Computed values

## CuScW2O8(1-11) (P-1, No. 2), top layer O, then O and O
DFT (r2SCAN) results
surface energy γ: 0.55 J/m²

## Mg2Zn8Se8TeS (C2, No. 5)
DFT (PBEsol) results
remark: doubtful: it relaxed to a cell whose proportions differ from the given one's by over 8%
E_mix (ref. MgZn4Se4Te and MgZn4Se4S, both Imm2): 0.772 meV/atom

## Pb3SnTe4(111) (P4/mmm, No. 123), top layer SnTe, then PbTe and, on the other side, top layer PbTe, then PbTe and PbTe
r²SCAN+rVV10 results
surface energy γ̄ (mean of top and bottom surfaces): 0.38 J/m²
isotropic part of the mean tensile surface stress: -0.1 N/m

## Y2Mg3Pd2 (C2/m, No. 12)
DFT (r2SCAN) results
plasma frequency: 4.04 eV
root-mean-square Fermi velocity: 5.36 ×10⁵ m/s
interconnect figure of merit ρλ: 17.1 ×10⁻¹⁶ Ω m²
lowest plasma frequency ω_p: 3.31 eV
ω_p,max: 4.56 eV
resistivity–mean free path product along the best axis: 13.7 ×10⁻¹⁶ Ω m²